First-principles data

formula; space group; method; formation enthalpy [eV per atom]; lab value
RhKCs2F6; Fm-3m; DFT-LDA; -2.6; -
Cd3SeS2; Fdd2; r²SCAN+rVV10; -0.8; -
SmIn5Al6O18; Pmc21; HSE06 hybrid DFT; -2.5; -
Bi2MnCa; P4/nmm; r²SCAN+rVV10; -0.5; -
Ti3Sc2Si4; P2_1/c; r2SCAN meta-GGA; -0.9; -
TlCl; Pm-3m; HSE06, corrected for spin-orbit coupling; -0.9; formation enthalpy = -204 kJ/mol, or -1.06 eV/atom (cubic, 298 K)
Ga2Ni2Ba; P2_1/c; r2SCAN meta-GGA; -0.4; -
Pt15B16As; Cm; r2SCAN meta-GGA; -0.1; -